Calculated properties

formula	space group	theory	result
Li2ScSbO	P4/mmm	DFT (r2SCAN)	magnitude of C$_{Q}$(Sc) 39.5 MHz; position of the highest-frequency peak in the scandium NQR spectrum 8.46 MHz; main component V$_{zz}$ of the EFG tensor at Sb -7.84 ×10²¹ V/m²; Sb-site field-gradient asymmetry parameter 0.00; magnitude of C$_{Q}$(Sb) 103 MHz; position of the highest-frequency peak in the antimony NQR spectrum 30.9 MHz
Ti$_{2}$CrB$_{2}$	P4/mbm, tetragonal	DFT (r2SCAN)	magnitude of C$_{Q}$(Cr) 15.9 MHz; position of the highest-frequency peak in the chromium NQR spectrum 7.97 MHz; main component V$_{zz}$ of the EFG tensor at B 0.25 ×10²¹ V/m²; B-site field-gradient asymmetry parameter 0.33; magnitude of C$_{Q}$(B) 0.250 MHz; position of the highest-frequency peak in the boron NQR spectrum 0.127 MHz
SrPdZnGa	R3m	DFT (r2SCAN)	magnitude of C$_{Q}$(Pd) 190 MHz; position of the highest-frequency peak in the palladium NQR spectrum 56.9 MHz; main component V$_{zz}$ of the EFG tensor at Zn 10.6 ×10²¹ V/m²; Zn-site field-gradient asymmetry parameter 0.00; magnitude of C$_{Q}$(Zn) 31.4 MHz; position of the highest-frequency peak in the zinc NQR spectrum 9.42 MHz
In$_{4}$GaBi	Immm, orthorhombic	DFT (r2SCAN)	magnitude of C$_{Q}$(Bi) 137 MHz; position of the highest-frequency peak in the bismuth NQR spectrum 22.5 MHz
HfPtGa	P$\bar{6}$2c, hexagonal	DFT (r2SCAN)	magnitude of C$_{Q}$(Ga) 14.7 MHz; position of the highest-frequency peak in the gallium NQR spectrum 8.06 MHz
Ti$_{2}$Bi$_{3}$Sb	Fmm2, orthorhombic	DFT (r2SCAN)	magnitude of C$_{Q}$(Sb) 245 MHz; position of the highest-frequency peak in the antimony NQR spectrum 68.2 MHz
BaZn(SeO$_{4}$)$_{2}$	R$\bar{3}$, rhombohedral	DFT (r2SCAN)	magnitude of C$_{Q}$(Zn) 1.89 MHz; position of the highest-frequency peak in the zinc NQR spectrum 0.567 MHz; main component V$_{zz}$ of the EFG tensor at Se -0.57 ×10²¹ V/m²; Se-site field-gradient asymmetry parameter 0.00
BaCoIrO$_{6}$	P312, trigonal	r²SCAN+U	magnitude of C$_{Q}$(Co) 15.5 MHz; position of the highest-frequency peak in the cobalt NQR spectrum 3.27 MHz; main component V$_{zz}$ of the EFG tensor at O 6.21 ×10²¹ V/m²; O-site field-gradient asymmetry parameter 0.83; magnitude of C$_{Q}$(O) 3.85 MHz; position of the highest-frequency peak in the oxygen NQR spectrum 1.05 MHz
Ba$_{10}$Sr$_{6}$Ca	P$\bar{3}$1m, trigonal	DFT (r2SCAN)	magnitude of C$_{Q}$(Ca) 1.19 MHz; position of the highest-frequency peak in the calcium NQR spectrum 0.228 MHz
HfRu2Al10	Cmcm	DFT (r2SCAN)	magnitude of C$_{Q}$(Ru) 23.8 MHz; position of the highest-frequency peak in the ruthenium NQR spectrum 6.84 MHz
RbLiCeCl$_{6}$	P$\bar{3}$1c, trigonal	r²SCAN+rVV10	magnitude of C$_{Q}$(Cl) 6.72 MHz; position of the highest-frequency peak in the chlorine NQR spectrum 3.55 MHz
KSrVO$_{4}$ (potassium strontium vanadate)	Pnma, orthorhombic	DFT (r2SCAN)	magnitude of C$_{Q}$(Sr) 49.6 MHz; position of the highest-frequency peak in the strontium NQR spectrum 7.60 MHz; main component V$_{zz}$ of the EFG tensor at V 1.05 ×10²¹ V/m²; V-site field-gradient asymmetry parameter 0.16; magnitude of C$_{Q}$(V) 1.32 MHz; position of the highest-frequency peak in the vanadium NQR spectrum 0.281 MHz
MgNbPd$_{6}$	P4/mmm, tetragonal	DFT (r2SCAN)	magnitude of C$_{Q}$(Nb) 4.93 MHz; position of the highest-frequency peak in the niobium NQR spectrum 0.822 MHz
RbLi₂Be₂H₇	Pnma	DFT (r2SCAN)	magnitude of C$_{Q}$(Li) 0.058 MHz; position of the highest-frequency peak in the lithium NQR spectrum 0.031 MHz; main component V$_{zz}$ of the EFG tensor at Be 0.38 ×10²¹ V/m²; Be-site field-gradient asymmetry parameter 0.55; magnitude of C$_{Q}$(Be) 0.485 MHz; position of the highest-frequency peak in the beryllium NQR spectrum 0.254 MHz
Cs$_{2}$Ti(IO$_{3}$)$_{6}$	R$\bar{3}$, rhombohedral	DFT (r2SCAN)	magnitude of C$_{Q}$(Ti) 0.047 MHz; position of the highest-frequency peak in the titanium NQR spectrum 0.010 MHz; main component V$_{zz}$ of the EFG tensor at I -56.0 ×10²¹ V/m²; I-site field-gradient asymmetry parameter 0.38; magnitude of C$_{Q}$(I) 931 MHz; position of the highest-frequency peak in the iodine NQR spectrum 272 MHz
La4Zn2N	C2/m	DFT (r2SCAN)	magnitude of C$_{Q}$(N) 0.335 MHz; position of the highest-frequency peak in the nitrogen NQR spectrum 0.297 MHz
Ca$_{2}$Ni$_{3}$CuAs$_{4}$	P$\bar{4}$m2, tetragonal	DFT (r2SCAN)	magnitude of C$_{Q}$(Cu) 1.62 MHz; position of the highest-frequency peak in the copper NQR spectrum 0.808 MHz
C$_{13}$H$_{9}$AlBCl$_{6}$N	P$\bar{1}$, triclinic	r²SCAN+rVV10	magnitude of C$_{Q}$(Al) 1.61 MHz; position of the highest-frequency peak in the aluminum NQR spectrum 0.440 MHz; main component V$_{zz}$ of the EFG tensor at B 2.97 ×10²¹ V/m²; B-site field-gradient asymmetry parameter 0.15; magnitude of C$_{Q}$(B) 2.91 MHz; position of the highest-frequency peak in the boron NQR spectrum 1.46 MHz
NaEuCu$_{2}$F$_{8}$	I422, tetragonal	r²SCAN+U	magnitude of C$_{Q}$(Cu) 90.1 MHz; position of the highest-frequency peak in the copper NQR spectrum 45.1 MHz; main component V$_{zz}$ of the EFG tensor at F 8.19 ×10²¹ V/m²; F-site field-gradient asymmetry parameter 0.32
TaNbSe$_{3}$	P2$_{1}$/m, monoclinic	DFT (r2SCAN)	magnitude of C$_{Q}$(Nb) 24.9 MHz; position of the highest-frequency peak in the niobium NQR spectrum 4.08 MHz
La2Co2Te	P63/mmc	DFT (r2SCAN)	magnitude of C$_{Q}$(Co) 27.5 MHz; position of the highest-frequency peak in the cobalt NQR spectrum 5.90 MHz; main component V$_{zz}$ of the EFG tensor at Te 7.32 ×10²¹ V/m²; Te-site field-gradient asymmetry parameter 0.00
CaCuO$_{2}$	P2$_{1}$/m, monoclinic	r²SCAN+U	magnitude of C$_{Q}$(Cu) 53.7 MHz; position of the highest-frequency peak in the copper NQR spectrum 27.4 MHz
CrCo$_{2}$Pd$_{6}$	Fmmm, orthorhombic	DFT (r2SCAN)	magnitude of C$_{Q}$(Co) 37.8 MHz; position of the highest-frequency peak in the cobalt NQR spectrum 7.96 MHz
CsMn$_{2}$PdBr$_{8}$	P$\bar{1}$, triclinic	r²SCAN+U+rVV10	magnitude of C$_{Q}$(Mn) 18.4 MHz; position of the highest-frequency peak in the manganese NQR spectrum 5.20 MHz
(XeF$_{2}$)(IF$_{5}$)	I4/m, tetragonal	r²SCAN+rVV10	magnitude of C$_{Q}$(I) 799 MHz; position of the highest-frequency peak in the iodine NQR spectrum 240 MHz
CaFe$_{3}$Ge$_{2}$	P6$_{3}$/mmc, hexagonal	DFT (r2SCAN)	magnitude of C$_{Q}$(Ge) 11.6 MHz; position of the highest-frequency peak in the germanium NQR spectrum 1.93 MHz
ordered In₀.₅Ga₀.₅AlS₃	C2/c, no. 15	DFT (r2SCAN)	magnitude of C$_{Q}$(Ga) 24.6 MHz; position of the highest-frequency peak in the gallium NQR spectrum 12.7 MHz; main component V$_{zz}$ of the EFG tensor at Al -1.94 ×10²¹ V/m²; Al-site field-gradient asymmetry parameter 0.76; magnitude of C$_{Q}$(Al) 6.89 MHz; position of the highest-frequency peak in the aluminum NQR spectrum 1.90 MHz
Y$_{2}$RhIrGa	Imm2, orthorhombic	DFT (r2SCAN)	magnitude of C$_{Q}$(Ga) 52.1 MHz; position of the highest-frequency peak in the gallium NQR spectrum 27.5 MHz
Fr2SiSb2	Ibam	r²SCAN+rVV10	magnitude of C$_{Q}$(Sb) 413 MHz; position of the highest-frequency peak in the antimony NQR spectrum 112 MHz
MnRh$_{6}$Ga	P4/mmm, tetragonal	DFT (r2SCAN)	magnitude of C$_{Q}$(Ga) 1.37 MHz; position of the highest-frequency peak in the gallium NQR spectrum 0.683 MHz
Ti$_{6}$Ni$_{2}$N	C2/m, monoclinic	DFT (r2SCAN)	magnitude of C$_{Q}$(N) 0.117 MHz; position of the highest-frequency peak in the nitrogen NQR spectrum 0.115 MHz
orthorhombic zinc germanium nitride	Pna2$_{1}$, orthorhombic	DFT (r2SCAN)	magnitude of C$_{Q}$(Ge) 4.25 MHz; position of the highest-frequency peak in the germanium NQR spectrum 0.665 MHz